Q: What does r²SCAN with HSE06 band edges give for a Mg-for-Li substitution in Li2HfF6 in P-31m (remark: further charges may be stable)?
A: The (1+/0) charge transition level above the VBM is 7.85 eV and the (1+/0) charge transition level below the CBM is 2.06 eV.

Task: estimate the DFT-HSE06 result for a S-on-Hg antisite in AgHg2BS4 in Pmn21 (remark: further charges may be stable).
Answer: (2+/1+) charge transition level above the VBM 0.10 eV, (2+/1+) charge transition level below the CBM 1.54 eV, (1+/0) charge transition level above the VBM 0.43 eV and (1+/0) charge transition level below the CBM 1.21 eV

Task: estimate the DFT-HSE06 result for As vacancy in Mg2Si2As3P in C2 (site 2a at 0 0.7 0).
Answer: (3+/2+) charge transition level above the VBM 0.22 eV, (3+/2+) charge transition level below the CBM 1.61 eV, (2+/1+) charge transition level above the VBM 0.27 eV, (2+/1+) charge transition level below the CBM 1.57 eV, (1+/0) charge transition level above the VBM 0.73 eV and (1+/0) charge transition level below the CBM 1.11 eV

Task: estimate the r²SCAN with HSE06 band edges result for a missing Cd atom in CdZn4Se4S in Imm2 (remark: further charges may be stable).
Answer: (1−/2−) charge transition level above the VBM 1.02 eV and (1−/2−) charge transition level below the CBM 1.28 eV